DFT results

1. tetragonal MnCo2InC (space group P4/mmm): DFT-r2SCAN volume 12.1 Å³ per atom
2. cubic Hf3NbO (space group Pm-3m): DFT-r2SCAN volume 17.5 Å³ per atom